Computed values

At the DFT (r2SCAN) level, SrBeGe (P63/mmc) shows a unit cell volume (6 atoms) of 132.1 Å³ and a volume per atom of 22.02 Å³.
According to DFT (r2SCAN), orthorhombic Ga3Cu2Ho3 (Cmcm) has a unit cell volume of 626.2 Å³ and a number of atoms in the cell of 32.